With r²SCAN, we obtain for Hf2AlSi (P21/m) a permittivity at 633 nm (ε1) of 5.4 and a permittivity at 633 nm (ε2) of 19.
With r²SCAN, we obtain for YZr2NiCu2Al3 (Amm2) a quadrupole coupling size (Cu) of 11.2 MHz and a highest NQR line (Cu) of 5.96 MHz.
Calculations on magnesium hexafluorosilicate (P-31c) with r²SCAN yield a field gradient Vzz (Mg) of -0.59 ×10²¹ V/m², a field gradient's asymmetry (Mg) of 0.00, a quadrupole coupling size (Mg) of 2.86 MHz, a highest NQR line (Mg) of 0.857 MHz, a field gradient Vzz (Si) of -0.17 ×10²¹ V/m² and a field gradient's asymmetry (Si) of 0.00.
With PBEsol, we obtain for Hg2Mg3Te5 (R3m) a mean electron effective mass of 0.05 m_e.
With r²SCAN, we obtain for U4Tc7Si6 (Im-3m) a shear modulus of 102 GPa and a Young's modulus of 258 GPa.
With r²SCAN shifted to the HSE06 gap, we obtain for Nd2SnS5 (Pbam) (remark: 4f levels left out) a theoretical onset above band gap of 0.15 eV, an onset of direct absorption at 10 per μm of 2.39 eV, a direct absorption at 589 nm of 4.4 per μm and an efficiency of an ideal solar cell 0.5 μm thick by direct absorption of 16.8 %.
With r²SCAN, we obtain for B2 ruthenium monosilicide (-2.4% uniaxial strain along [111]) a volume of 12.3 Å³/atom.
With r²SCAN, we obtain for chalcopyrite CaGeN2 a density of 4.45 g/cm³, an energy above competing phases of 7 meV/atom and a cohesive energy of 4.68 eV/atom.
Calculations on interstitial H in ScWN3 (P21/m) with HSE06 yield a transition level above valence band (+1/0) of 2.56 eV and a transition level below conduction band (+1/0) of 0.03 eV.
Calculations on andalusite (Al2SiO5) with r²SCAN yield a band gap's slope at 300 K (by vibrations at a fixed lattice) of -0.69 meV/K, a band gap's zero point shift (by vibrations at a fixed lattice) of -811 meV and a band gap's shift at 300 K (by vibrations at a fixed lattice) of -897 meV.
Calculations on Sc3Ni8Bi (P3m1) with r²SCAN yield a states at the Fermi level of 0.65 per eV per atom.
With r²SCAN+rVV10, we obtain for AuAsS (Pca2_1) a mean electron effective mass of 0.40 m_e.